According to HSE06@PBE, AlBAs₂ [P4̄m2, No. 115] has a computed minimum direct band gap of 1.362 eV.

According to DFT-PBEsol, LuMgIn₂ [P4/mmm, No. 123] has a ρ_calc of 7.95 g/cc and a N(EF) of 0.30 per eV per atom.

At the DFT (r2SCAN) level, antiperovskite Mn3PtN [Pm-3m] shows a ρ_calc of 9.77 g/cc, a decomposition energy ΔEd (compound minus competing phases) of -47 meV/atom, a cohesive energy of 4.69 eV per atom and a N(EF) of 0.35 per eV per atom.

At the PBE+D4 level, Al [Fm-3m] (-0.75% biaxial strain in the (001) plane) (remark: doubtful: the k-mesh, or the interpolation on it, may be too coarse) shows an E_strained − E_unstrained of 1.424 meV/atom and an average of the two in-plane principal stresses (tension taken as positive) of -1.777 GPa.